Crystal; Space group; Method; Cell volume per atom [Å³ per atom]
MgBeSi2; P42/nmc; r²SCAN; 15.8
Ba₃Sr; Cmmm; PET-OMat-S (machine-learned potential); 61.5